Within r2SCAN+rVV10, manganese(III) oxychloride (MnOCl) in Pmmn is found to have a ρ of 3.67 g/cm³, a cohesive energy of the solid of 4.33 eV per atom and an electronic DOS g(E_F) of 0.289 per eV per atom.
Within r2SCAN+U, CaMnCr2O6 in Amm2 is found to have a ρ of 4.04 g/cm³.
Within PBEsol, HfSiC2 in P-4m2 (uniaxially strained by -2% along [100]) is found to have an average volume per atom of 13 Å³/atom.
TaRe in Pm-3m was studied in PBE, where its magnetic moment per atom equals 0.0 Bohr magnetons per atom.
Ca2TiZrO6 in P4/mmm (lattice fixed to that of Pb2TiZrO6) was studied in HSE06, where its theoretical lowest direct bandgap equals 3.907 eV.
TiIrGa in P63/mmc was studied in PBE, where its magnetic moment per atom equals 0.0 Bohr magnetons per atom.
Y2Ga3 in Cmcm was studied in r2SCAN, where its ΔE_f equals -0.8 eV per atom.
Within r2SCAN, ScAl2BC3 in P63/mmc is found to have a magnetic moment per atom of 0.0 Bohr magnetons per atom.
zinc-blende AlP in F-43m (+3.6% shear strain between [110] and [001]) was studied in PBEsol+D3(BJ), where its strain-induced change in total energy equals 4.875 meV/atom and its shear stress σ_s equals 2.171 GPa.
CsRuHgAs in Cmcm was studied in r2SCAN, where its average volume per atom equals 30 Å³/atom.
Ga3B3N5As in Cm was studied in HSE06@PBE, where its theoretical lowest direct bandgap equals 1.524 eV.
Within PBE, a substitutional Cu impurity at the Ni site in half-Heusler zirconium nickel tin (with 25% copper) (remark: doubtful) is found to have a total spin magnetic moment of the cell of 0.294 μB and a highest spin moment of any atom of 0.024 μB.
AuTe2Br in Cmcm was studied in optB86b-vdW, where its ρ equals 7.74 g/cm³, its formation energy with respect to competing phases equals -37 meV/atom and its electronic DOS g(E_F) equals 0.10 per eV per atom.
NaBaLaCl6 in P3 was studied in PBEsol, harmonic, where its PBEsol frequency of the lowest zone-center optical mode (imaginary given as negative) equals 64 cm^-1, its PBEsol wavenumber of the highest mode at q = 0 with no LO-TO correction equals 227 cm^-1, its lowest phonon frequency at cell-doubling q-points (PBEsol, negative if imaginary) equals 39 cm^-1, its PBEsol minimum phonon frequency ω_min (negative if imaginary, otherwise set to 0) equals 0 cm^-1, its ω_max (PBEsol phonons) equals 238 cm^-1 and its PBEsol mean phonon frequency ⟨ω⟩ equals 138 cm^-1.
Within r2SCAN+rVV10, for the best-conducting or the mean polarisation, NaSn2As2 in R-3m is found to have a photon energy at which the interband ε_2 reaches 1 for the best-conducting or the mean polarization of 0.82 eV and a lowest plasmon excitation energy (polarization-averaged or polarized along the best-conducting direction) of 0.64 eV.
Si: the Si(001) surface with 1 B and 1 C added, structure f75019 was studied in PBEsol, where its energy difference ΔE with respect to the starting configuration equals 0.04 eV.